| Crystal | System | Theory | Remark | Result |
|---|---|---|---|---|
| Zn substituting for Ga at the Ag(110)/GaAs(110) interface | 2.2×10¹⁴ atoms/cm² | HSE06 | an idealized interface; the same calculation in r2SCAN failed its lab check on Si and Ge | n-type Schottky barrier ΦBn 0.86 eV; ΦBp 0.49 eV |
| CuInS2(101) contacted by TbZn(110) | - | r2SCAN+rVV10 with HSE06 band edges | this method failed a lab check: a barrier's change between two metals on one substrate; 4f levels left out | Schottky barrier height for electrons 0.115 eV; Schottky barrier height for holes 1.07 eV |
| NbRh3 on Si(110) | - | r2SCAN with HSE06 band edges | this method failed its lab check | Schottky barrier height for electrons 0.64 eV; Schottky barrier height for holes 0.48 eV |
| CuSbS2(001) contacted by CuAl2(101) | - | r2SCAN+rVV10 with HSE06 band edges | this method failed a lab check: a barrier's change between two metals on one substrate | Schottky barrier height for electrons 0.386 eV; Schottky barrier height for holes 1.25 eV |
| single-layer PtS2/Re(0001) | - | r2SCAN+rVV10 with HSE06 band edges | this method failed a lab check: a barrier's change between two contacts, against spectra | Schottky barrier height for electrons 1.25 eV; Schottky barrier height for holes 1.40 eV |
| Pm-3m YMg(100) on P42/nmc ZrO2(100) | - | r2SCAN+rVV10 with HSE06 band edges | this method failed a lab check: a barrier's change between two metals on one substrate | Schottky barrier height for electrons 0.804 eV; Schottky barrier height for holes 4.89 eV |
| In in place of Si at the interface of NiSi2(110) on Si(110) | 1.59×10¹⁴ per cm² | HSE06 | an idealized interface; the same calculation in r2SCAN failed its lab check | n-type Schottky barrier ΦBn 0.51 eV; ΦBp 0.64 eV |
| K on GaP(001) | - | r2SCAN with HSE06 band edges | this method failed a lab check: a barrier's change between two contacts on one III–V crystal; this method failed a lab check: a barrier's change between two nitrides or other such compounds on Si or Ge | Schottky barrier height for electrons 0.729 eV; Schottky barrier height for holes 1.51 eV |
| HfSi2 on Si(001), with segregated Ge | - | r2SCAN with HSE06 band edges | this method failed its lab check | Schottky barrier height for electrons 0.30 eV; Schottky barrier height for holes 0.82 eV |
| triclinic HfZrO4(001) [baddeleyite (001)] contacted by WP2(010) | - | r2SCAN+rVV10 with HSE06 band edges | this method failed a lab check: a barrier's change between two metals on one substrate | Schottky barrier height for electrons 1.55 eV; Schottky barrier height for holes 3.82 eV |
| Cmcm Pd3Te2(010) on I-42d SiO2(001) | - | r2SCAN+rVV10 with HSE06 band edges | this method failed a lab check: a barrier's change between two metals on one substrate | Schottky barrier height for electrons 3.83 eV; Schottky barrier height for holes 4.00 eV |
| single-layer PtS2/PtTe | - | r2SCAN+rVV10 with HSE06 band edges | this method failed a lab check: a barrier's change between two contacts, against spectra | Schottky barrier height for electrons 0.86 eV; Schottky barrier height for holes 1.791 eV |